Computed values

r²SCAN gives Rh2ZrIn (I4/mmm) a C$_{11}$ of 253 GPa, a C$_{12}$ of 139 GPa, a C$_{13}$ of 153 GPa, a C$_{33}$ of 251 GPa, a C$_{44}$ of 90.5 GPa and a C$_{66}$ of 112 GPa. r²SCAN+rVV10 and r²SCAN predicts that Cs$_2$S$_3$ (Cmc2$_1$, No. 36) has a C$_{44}$ of 6.7 GPa, a C$_{55}$ of 9.8 GPa and a C$_{66}$ of 11.9 GPa. r²SCAN predicts that the (0001) facet of Zr$_5$Sn$_3$ (P6$_3$/mcm, No. 193) (outermost layer 2 Zr, subsurface Zr$_3$Sn$_3$) has an electron work function of 2.9 eV. r²SCAN with spin–orbit coupling predicts that electrons in BiGaSe3 (Ama2) has a peak relaxation-time-normalized power factor at 300 K with S at least 100 μV K⁻¹ in absolute value of 4.6 ×10¹⁰ W/(m K² s).